First-principles data

ErAgS₂ (No. 109) / HSE06+D3 (remark: 4f moments left out) / net magnetic moment: 0.00 μB/formula unit
Cr2SnBi4 (P4/mmm) / r2SCAN+rVV10 / net magnetic moment: 0.00 μB/formula unit
YRu3AlSb (P-6m2) / revTPSS (remark: another spin order may be lower) / net magnetic moment: 0.68 μB/formula unit
AcBO₃ (No. 62) / r2SCAN / net magnetic moment: 0.00 μB/formula unit
TiGaO3 (R3c) / LDA (VWN) (remark: another spin order may be lower) / net magnetic moment: 0.99 μB/formula unit
TiN (P-6m2) / r2SCAN+SOC (remark: doubtful; another spin order may be lower) / net magnetic moment: 0.71 μB/formula unit
CsCl-type PuTe / HSE06 / net magnetic moment: 6.0 μB/formula unit
BaCu₂Te₂ (No. 139) / r2SCAN+rVV10 / net magnetic moment: 0.00 μB/formula unit
Li3BiO3 (P-3) / HSE06 / net magnetic moment: 0.00 μB/formula unit
Cu₂AlBS₄ (No. 111) / HSE06 / net magnetic moment: 0.00 μB/formula unit
Yb₃AuHg₂Cd₃ (No. 189) / r2SCAN / net magnetic moment: 0.00 μB/formula unit
La₂FeScO₆ (No. 148) / LDA+U (remark: not the ground state) / net magnetic moment: 5.0 μB/formula unit
BaPb₂ (No. 164) / r2SCAN+rVV10 / net magnetic moment: 0.00 μB/formula unit
LiMn₄AsTe₃ (No. 17) / r2SCAN+rVV10 / net magnetic moment: 0.00 μB/formula unit
K₂FeIO₆ (No. 225) / r2SCAN / net magnetic moment: 0.00 μB/formula unit
ZnNi₃O₄ (No. 166) / PBEsol+U / net magnetic moment: 0.00 μB/formula unit
LaPt3 (Pm-3m) / PBE / net magnetic moment: 0.00 μB/formula unit
MoTlF₆ (No. 225) / LDA (remark: another spin order may be lower) / net magnetic moment: 0.99 μB/formula unit
Cs₃CoFeO₅ (No. 7) / r2SCAN+rVV10 / net magnetic moment: 0.00 μB/formula unit
quadruple perovskite NaCu₃Ru₄O₁₂ / r2SCAN / net magnetic moment: 6.0 μB/formula unit
KBiRu₂O₆ (No. 44) / HSE06 (remark: another spin order may be lower) / net magnetic moment: 4.0 μB/formula unit
MnCuGa (P-62m) / HSE06 (remark: other calculations of this phase find no net moment) / net magnetic moment: 4.12 μB/formula unit
BaMgSe₂ (No. 36) / r2SCAN+rVV10 / net magnetic moment: 0.00 μB/formula unit
CuGa₂PN₄ (No. 31) / r2SCAN / net magnetic moment: 0.00 μB/formula unit